When a neutral Ti vacancy in N4NbTi3 (space group Pm-3m) (at the Ti-rich extreme) is calculated with r2SCAN, the unrelaxed formation energy is 3.16 eV and the change of net moment is 0.0 μB.
When a neutral Te vacancy in GeTeZr (space group P4/nmm) (at the Te-rich extreme) is calculated with r2SCAN, the unrelaxed formation energy is 3.40 eV.